Simulation summary

Compound, Symmetry, Theory, Result
Fr₂ZrTe₃O₁₂, R3̄m, r²SCAN, conduction-band density-of-states effective mass 0.47 m₀; CB effective density of states at 300 K 8.2e+18 cm^-3; energy distance from the lowest conduction band to the next 2.85 eV; valence-band hole effective mass 2.9 m₀; mh* (DOS) 8.2 m₀; hole effective density of states (Nv) at 300 K 5.9e+20 cm^-3
monoclinic Ni₃(AsO₄)₂, -, r2SCAN+U, conduction-band density-of-states effective mass 0.39 m₀; CB effective density of states at 300 K 6.2e+18 cm^-3; energy of the next same-spin conduction band above the lowest conduction band 0.69 eV; valence-band hole effective mass 9.6 m₀; mh* (DOS) 8.6 m₀; hole effective density of states (Nv) at 300 K 6.3e+20 cm^-3
C18H18Cu3N18Na2O6, P-1, r2SCAN+rVV10, conduction-band density-of-states effective mass 10 m₀; CB effective density of states at 300 K 8.1e+20 cm^-3; energy of the next same-spin conduction band above the lowest conduction band 0.00 eV; ΔE from CBM to opposite-spin CBM 1.07 eV; valence-band hole effective mass 7.0 m₀; hole mass mh along the layers 10 m₀
C₁₄H₁₉N₃, P2₁, r2SCAN+rVV10, conduction-band density-of-states effective mass 3.5 m₀; CB effective density of states at 300 K 1.6e+20 cm^-3; energy distance from the lowest conduction band to the next 0.19 eV; valence-band hole effective mass 7.3 m₀; mh* (DOS) 5.4 m₀; hole effective density of states (Nv) at 300 K 3.2e+20 cm^-3
Na₂S₂O₈, P1̄, r²SCAN, conduction-band density-of-states effective mass 15 m₀; CB effective density of states at 300 K 1.4e+21 cm^-3; energy distance from the lowest conduction band to the next 1.83 eV; valence-band hole effective mass 12 m₀; mh* (DOS) 15 m₀; hole effective density of states (Nv) at 300 K 1.5e+21 cm^-3
C₈HN₄O₂Rb, P2₁/c, r2SCAN+rVV10, conduction-band density-of-states effective mass 4.4 m₀; CB effective density of states at 300 K 2.3e+20 cm^-3; energy distance from the lowest conduction band to the next 0.00 eV; valence-band hole effective mass 6.5 m₀; mh* (DOS) 5.1 m₀; hole effective density of states (Nv) at 300 K 2.9e+20 cm^-3
Co₂(TeO₃)F₂, Pnma, r2SCAN+U, conduction-band density-of-states effective mass 3.5 m₀; CB effective density of states at 300 K 1.7e+20 cm^-3; energy of the next same-spin conduction band above the lowest conduction band 0.00 eV; valence-band hole effective mass 6.8 m₀; mh* (DOS) 6.0 m₀; hole effective density of states (Nv) at 300 K 3.7e+20 cm^-3
defect chalcopyrite HgIn₂Te₄, -, r2SCAN+rVV10, conduction-band density-of-states effective mass 0.11 m₀; CB effective density of states at 300 K 8.9e+17 cm^-3; energy distance from the lowest conduction band to the next 0.69 eV; valence-band hole effective mass 0.46 m₀; mh* (DOS) 1.0 m₀; hole effective density of states (Nv) at 300 K 2.6e+19 cm^-3
AuInSe₂, P4̄2₁m, r2SCAN+rVV10, conduction-band density-of-states effective mass 1.4 m₀; CB effective density of states at 300 K 4.3e+19 cm^-3; energy distance from the lowest conduction band to the next 0.57 eV; valence-band hole effective mass 1.1 m₀; mh* (DOS) 4.0 m₀; hole effective density of states (Nv) at 300 K 2e+20 cm^-3
RbAuNpS₃, Cmcm, r2SCAN+rVV10, conduction-band density-of-states effective mass 6.5 m₀; CB effective density of states at 300 K 4.2e+20 cm^-3; energy of the next same-spin conduction band above the lowest conduction band 0.00 eV; ΔE from CBM to opposite-spin CBM 0.76 eV; valence-band hole effective mass 2.4 m₀; mh* (DOS) 2.1 m₀
antiperovskite Ca₃SnO, Pm3̄m, r²SCAN, conduction-band density-of-states effective mass 0.21 m₀; CB effective density of states at 300 K 2.4e+18 cm^-3; energy distance from the lowest conduction band to the next 0.00 eV; valence-band hole effective mass 0.11 m₀; mh* (DOS) 0.29 m₀; hole effective density of states (Nv) at 300 K 4e+18 cm^-3
Er3SiO4(SeO3)2F, Pnna, r²SCAN, conduction-band density-of-states effective mass 8.5 m₀; CB effective density of states at 300 K 6.3e+20 cm^-3; energy distance from the lowest conduction band to the next 0.00 eV; valence-band hole effective mass 6.1 m₀; mh* (DOS) 6.6 m₀; hole effective density of states (Nv) at 300 K 4.3e+20 cm^-3